Simulation summary

compound; space group; functional; remark; result
Pt2Ni; C2/m, No. 12; r2SCAN; -; unit cell volume (Z = 4) 168.0 Å³
HfPtS4; P2/m, No. 10; PBE+D3(BJ); -; "cell volume 118.4 Å³; number of formula units Z 1"
Rb4MgP2; R-3m, No. 166; PBEsol; -; unit cell volume (hexagonal axes, 21 atoms) 832.9 Å³
CeGa; Cmcm; PBEsol; -; "unit cell volume 192.6 Å³; number of formula units Z 4"
Na2FeAlMo2O10; P3m1, No. 156; r²SCAN+U; -; "volume of the unit cell 839.0 Å³; number of formula units Z 4; volume per atom 13.11 Å³"
FeIr3Ga2; P4/mmm, No. 123; SevenNet-0 (machine-learned potential); -; cell volume V (6 atoms) 84.73 Å³
Cd2HgSeTe2; Cmc21, No. 36; PBEsol; -; cell volume (24 atoms) 773.3 Å³
V3Nb3Ge2Si; P-62m, No. 189; PBEsol; -; "unit cell volume 134.1 Å³; number of atoms in the cell 9"
NbO(AsO4); Pna21, No. 33; r2SCAN; -; "cell volume 429.5 Å³; number of atoms in the cell 28"
RbAgPd2O4; I4/mmm, No. 139; r2SCAN; -; "unit-cell volume 484.5 Å³; number of formula units Z 4; volume per atom 15.14 Å³"
LaLi2; P6/mmm, No. 191; PBEsol; -; unit cell volume (Z = 1) 76.98 Å³
Cd4TeSe3; P-43m; LDA; -; "unit cell volume 226.0 Å³; number of atoms in the cell 8; volume per atom 28.25 Å³"
W3ReS8; P-6m2; GFN1-xTB (tight binding); doubtful: it relaxed to a cell whose proportions differ from the given one's by over 8%; "unit-cell volume 206.4 Å³; number of atoms in the cell 12"
CTe14; R-3m, No. 166; SevenNet-l3i5+D3(BJ) (machine-learned potential); -; "volume of the conventional unit cell (hexagonal axes, 45 atoms) 1583 Å³; volume per atom 35.18 Å³"
Na3ClBr2; P-3m1, No. 164; PBEsol; -; "unit cell volume 147.9 Å³; number of formula units Z 1"
Au3SnBi2; I4/mmm, No. 139; HSE06; -; unit cell volume (Z = 2) 297.9 Å³